Simulation summary

r2SCAN meta-GGA predicts that the (103) surface of HfTi2N3 (Immm) has a γ_surf of 1.54 J m-2.
HSE06 hybrid DFT gives a (100) slab of ZrGaSe (P4/nmm) (3.7 Å thick film) (remark: doubtful: it includes the strain energy of another functional's geometry) a γ_surf of 0.82 J m-2.
r2SCAN+rVV10 predicts that the (30-1) surface of TlHg2Cl5 (P21/m) has a γ_surf of 0.25 J m-2.
HSE06 hybrid DFT gives a (110) slab of WPd5Cu4 (P4/mmm) (3.9 Å thick film) (remark: doubtful: it includes the strain energy of another functional's geometry) a γ_surf of 1.67 J m-2.
r2SCAN meta-GGA predicts that a (111) slab of Lu2Si2O7 (C2/m) has a γ_surf of 1.39 J m-2.
DFT (PBEsol) gives a (100) slab of Mg2Ir2Si (P4/mbm) (6.1 Å thick film) a γ_surf of 1.99 J m-2.
r2SCAN meta-GGA gives the (100) surface of ScZrN2 (P4/mmm) (ending in half a plane of ZrN over ScN) a γ_surf of 2.29 J m-2.
r2SCAN meta-GGA gives a (111) slab of Zr4Pt2N (Fd-3m) a γ_surf of 2.12 J m-2.
TM gives the (101) surface of CaScAu4 (P4/mmm) (13.3 Å film) (remark: doubtful: it includes the strain energy of another functional's geometry) a γ_surf of 1.44 J m-2.
r2SCAN meta-GGA predicts that a (001) slab of Ba3IrO6 (C2/m) (half a plane of Ba termination above O) has a γ_surf of 0.80 J m-2.
DFT (PBEsol) predicts that the (110) surface of Ca7Ga3N2 (Cmmm) has a γ_surf of 0.74 J m-2.
r2SCAN meta-GGA predicts that the (001) surface of Ga2Se5 (C2) has a γ_surf of 0.07 J m-2.
r2SCAN meta-GGA predicts that the (111) surface of Zr4SiAs (P4/mcc) has a γ_surf of 1.98 J m-2.
r2SCAN+rVV10 predicts that the (10-17) surface of (As2)(S6)2(As4O6)2 (R-3m) has a γ_surf of 0.05 J m-2.
r2SCAN+rVV10 predicts that a (110) slab of Mg8CuAg7Sb8 (F-43m) has a γ_surf of 0.84 J m-2.
r2SCAN meta-GGA predicts that a (120) slab of RbHgAlSe3 (P21/c) has a γ_surf of 0.11 J m-2.